First-principles data

Crystal; Space group; Functional; Result
Bi2AsS2; C2/m; TM; "cell volume V 502.2 Å³; number of atoms in the cell 20"
MgI2 (magnesium iodide); R-3m; DFT (LDA); "volume of the conventional unit cell (hexagonal axes, Z = 3) 290.7 Å³; volume per atom 32.30 Å³"
ZrCuGe2; P4/nmm; DFT-r2SCAN; "volume of the unit cell 131.8 Å³; number of formula units Z 2"
RaS2; C2/c; DFT-HSE06; "conventional cell volume (Z = 4) 384.3 Å³; volume per atom 32.02 Å³"